DFT results

crystal, space group, case, functional, remark, result
HgZnSe2, Pna21, -, HSE06+SOC, -, intrinsic Seebeck coefficient at 600 K with DOS scattering -801 μV K⁻¹; intrinsic Seebeck coefficient at 900 K with DOS scattering -528 μV K⁻¹
BaHCl, #129, holes, HSE06+SOC, -, maximum S²σ/τ at 300 K 16 ×10¹⁰ W/(m K² s); maximum S²σ/τ at 600 K 29 ×10¹⁰ W/(m K² s); maximum S²σ/τ at 900 K 32 ×10¹⁰ W/(m K² s)
Ac5TlAl5, P-6m2, -, r²SCAN, -, electronic density of states N(EF) with SO coupling 0.67 per eV per atom
alpha-P3N5, #15, "N(i), in equilibrium with the host's decomposition products", r²SCAN with HSE06 band edges, further charges may be stable, formation energy at the VBM for charge state +1 2.50 eV; formation energy at the VBM for charge state 0 4.34 eV; formation energy at the VBM for charge state -1 7.01 eV; formation energy at the VBM for charge state -2 9.77 eV; formation energy at the VBM for charge state -3 12.48 eV
β-HfMo2O8, C2/c, holes, HSE06+SOC, -, maximum S²σ/τ at 300 K 15 ×10¹⁰ W/(m K² s); maximum S²σ/τ at 600 K 20 ×10¹⁰ W/(m K² s); maximum S²σ/τ at 900 K 20 ×10¹⁰ W/(m K² s)
Al3Zn5(010) surface, #65, "top layer Zn2Al2, then Zn3Al and, on the other side, top layer Zn3Al, then Zn2Al2", r²SCAN, -, surface energy γ̄ (mean of top and bottom surfaces) 1.06 J/m²; mean tensile surface stress τ (in-plane average) 2.1 N/m
LaRh(010) deposited on HoHg(100), -, -, r²SCAN+rVV10, -, work of interfacial separation 2.09 J/m²; minimum interfacial distance 2.78 Å; contact potential difference Φ(LaRh) − Φ(HoHg) -0.58 eV
Ti4SiB, #124, -, r²SCAN, -, interband ε2 averaged over 800–2500 nm 31